Computed values

We ran GGA-PBE on GeC4Si3 in P3m1 (at 10 GPa) and found that its calculated band-gap energy is 1.2 eV.